Calculated properties

According to r2SCAN meta-GGA, Cu<sub>3</sub>Pt<sub>12</sub>Cr [P4/mmm] has a distance between the nearest platinum and copper atoms of 2.72 Å, a Pt–Pt nearest-neighbor distance of 2.73 Å and a distance between the nearest chromium and platinum atoms of 2.74 Å.

According to r2SCAN+rVV10, Fr2NaGdBr6 [Fm-3m] has an enthalpy of formation of -2.07 eV per atom.

At the r2SCAN meta-GGA level, V<sub>8</sub>Nb<sub>3</sub>S<sub>21</sub> [P-3] (remark: the magnetic order is undecided) shows a largest site-resolved magnetic moment of 1.72 μB and a spontaneous magnetization of 0.00 T.

At the HSE06 hybrid DFT level, Ca on Hf's site next to interstitial F in monoclinic HfO2 [P21/c] (remark: Ca_Hf–F_i(-1) can rearrange into a lower defect; the host may rearrange around Ca_Hf–F_i(-1); Ca_Hf–F_i can rearrange into a lower defect; the host may rearrange around Ca_Hf(0); F_i(+1) can rearrange into a lower defect; F_i can rearrange into a lower defect) shows a pair binding energy (isolated defects minus complex) for Fermi level at the host's own trapped hole's level of 0.34 eV.